formula; symmetry; theory; remark; result; measured
triclinic SnCa2PF3; P1; DFT (r2SCAN); -; atomic volume 21.9 Å^3/atom; -
tetragonal aluminium orthophosphate (AlPO4); I-4; DFT (r2SCAN); -; static dielectric constant 3.7; AlPO4 (phase not stated): static permittivity 3 (microwave dielectric ceramic)
trigonal Ti6Al3Na2RbN12; P-3m1; r2SCAN+rVV10; -; "shear modulus of elasticity 118 GPa; modulus of elasticity 294 GPa"; -
hexagonal Al3NiCo2Zr3; P-62m; DFT (r2SCAN); -; (ρλ)_max (worst transport axis) 37.3 ×10⁻¹⁶ Ω m²; -
orthorhombic Hg3TlSb2Br3; Pbcm; r2SCAN+rVV10 shifted to the HSE06 gap; -; "refractive index n along [100] at λ = 589 nm 3.38; refractive index at 589 nm for light polarized along b 3.41; refractive index at 589 nm for light polarized along c 3.31"; -
tetragonal Nb4Sr2Li2O13; I4/mmm; r2SCAN shifted to the HSE06 gap; -; "long-wavelength limit of the optical refractive index n∞ 2.16; high-frequency relative permittivity 4.65; RI at 589 nm 2.23; optical birefringence (λ → ∞) 0.008; birefringence value (Δn) at λ = 589 nm 0.000; Abbe number 20"; -
trigonal W2NaCs3O8; P-3m1; MGGAC; doubtful; hole effective mass (harmonic mean over directions) 4.889 m_e; -
famatinite Cu3SbS4; I-42m; DFT (r2SCAN); -; "Δa/a (%) per 1% ΔV/V 0.34; Δc/c (%) per 1% ΔV/V 0.32"; -
MnNiGa2; P4/mmm; r2SCAN+SOC; -; "orbital moment μL of Ni for spins parallel to the c axis 0.034 Bohr magnetons; Ni orbital moment for magnetization along the a axis 0.033 Bohr magnetons"; -
tetragonal Au6AgPt; P4/mmm; DFT (r2SCAN); -; density of states at the Fermi level 0.26 per eV per atom; -
Ti2Ni; I4/mmm; DFT (LDA); -; "density of electronic states g(E) within roughly 0.2 eV on either side of the Fermi level 0.734 states/eV per atom; mean Fermi speed 3.501 10⁵ m/s"; -
cubic Co2FeTi; Fm-3m; DFT (r2SCAN); -; calculated band gap 0.00 eV; -